First-principles data

Crystal; Symmetry; Functional; Remark; Average volume per atom [Å3/atom]
Zr3IrGa5; P-62m; r2SCAN meta-GGA; -; 17.3
Y3Pd3Ga; C2/m; r2SCAN meta-GGA; -; 21.4
MgCdZn2Te4; I-42m; r2SCAN meta-GGA; -; 31.4
NdAlH6; R-3m; SevenNet-l3i5 (machine-learned potential); not the ground state; 9.3
HgZn3S4; Pmn21; r2SCANh; -; 21.0
La2Ir2Al2Ga; C2/m; optB88-vdW; -; 21.3
YMg4Pt15; P4/mmm; r2SCAN meta-GGA; -; 15.6
Sc2MoO6; I-42m; PET-OMat-S (machine-learned potential); -; 12.4